Gd3MoO7 (space group Pnma) by r²SCAN+U => compression modulus 139 GPa
orthorhombic Pb3O(BO3)F (space group Pbcm) by r²SCAN+rVV10 => compression modulus 44 GPa
tetragonal Co2MnAl (space group P4/mmm) by r²SCAN => compression modulus 196 GPa
orthorhombic CdGa2O4 (space group Imma) by HISS => compression modulus 202 GPa
rhombohedral SnGe7Te8 (space group R3m) by r²SCAN+rVV10 => compression modulus 36 GPa
hexagonal Mn3Sn2Ge (space group P6/mmm) by r²SCAN => compression modulus 95 GPa
orthorhombic ScAgAl2 (space group Pnma) by r²SCAN => compression modulus 95 GPa
monoclinic Zr6ScGa2N3 (space group C2/m) by MACE-MPA-0 (machine-learned potential) => compression modulus 112 GPa